TiVS2 (Pmma, orthorhombic)
functional: r2SCAN meta-GGA
total magnetic moment per atom: 0.00 Bohr magnetons per atom

II-Ni4Nb2O9
functional: r2SCAN+U
total magnetic moment per atom: 0.00 Bohr magnetons per atom

Fe(BC4N4)2·2H2O (I-42d)
functional: r2SCAN+rVV10
total magnetic moment per atom: 0.16 Bohr magnetons per atom

GdBiCu2O2Se2 (P4mm)
functional: r2SCAN meta-GGA
total magnetic moment per atom: 0.00 Bohr magnetons per atom

Ni7O8 (Fm-3m)
functional: r2SCAN meta-GGA
total magnetic moment per atom: 0.00 Bohr magnetons per atom

Ba4AsSe3 (I4/mmm, tetragonal)
functional: r2SCAN+rVV10
total magnetic moment per atom: 0.00 Bohr magnetons per atom

LaSi (Cmcm, orthorhombic)
functional: r2SCAN meta-GGA
remark: the magnetic order is undecided
total magnetic moment per atom: 0.07 Bohr magnetons per atom

Hf2NiPdGe2 (P-4m2, tetragonal)
functional: r2SCAN meta-GGA
total magnetic moment per atom: 0.00 Bohr magnetons per atom